r2SCAN run on Eu3Ag2 (P4/mbm) finished: distance between nearest silver atoms = 2.92 Å, shortest Eu–Ag distance = 3.28 Å
PET-OMat-S+D3(BJ) (machine-learned potential) run on Rh4Bi4Se3S (R3) finished: bulk modulus B = 116 GPa
r2SCAN run on La3Cu3Sb4 (I-43d) finished: electron density-of-states effective mass = 0.43 m_e, CB effective density of states at room temperature = 7e+18 cm⁻³, gap to the next-higher conduction band = 0.00 eV, effective mass (holes) = 0.88 m_e, density of states effective mass of holes = 3.6 m_e, 300 K effective density of valence-band states NV = 1.7e+20 cm⁻³
HSE06 run on Ca2CdO3, slab model of the (001) surface, ~10 Å slab cut parallel to the {110} planes of the cubic parent structure finished: VBM depth below vacuum = 4.2 eV
r2SCAN+U run on MnInCrO4 (Imma) finished: TCW = -83 K
MACE-MPA-0 (machine-learned potential) run on Ba2Au3P3 (Immm) finished: formation energy from the elements = -0.6 eV atom⁻¹
r2SCAN run on LiHoW2O8 (P2/c) finished: average self-force constant of Li = 37 N/m, average self-force constant of Ho = 220 N/m, average self-force constant of W = 814 N/m, average self-force constant of O = 265 N/m
r2SCAN+U run on ScCrAsO6 (P42nm) finished: density ρ = 4.89 g/cc
r2SCAN run on Ca2PdAuN (P4/mmm) finished: bare conduction-electron plasma energy Ep = 3.13 eV, smallest principal value of unscreened ħω_p = 2.15 eV, energy of the lowest-lying plasmon = 9.46 eV, solar absorptance αs (opaque) = 48 %, width of the hyperbolic frequency range = 0.83 eV
r2SCAN run on RuIr4Ga5 (P4/mmm) finished: average interband ε₂ between 800 and 2500 nm = 22
HSE06 run on Y2O3 (Ia-3), As migration by the interstitial mechanism, bixbyite, charge +3 finished: migration barrier in all three dimensions = 2.05 eV
r2SCAN run on ordered Ge0.75Si0.25 (P21/m), neutral Ge vacancy (V_Ge) (site 1 of 3), (001) biaxial strain ε = +2% (a {10-10} plane of the underlying hexagonal structure), 32 atoms per cell (remark: doubtful) finished: net magnetic moment of the simulation cell (spin only) = 0.497 Bohr magnetons, maximum site-projected spin moment = 0.171 Bohr magnetons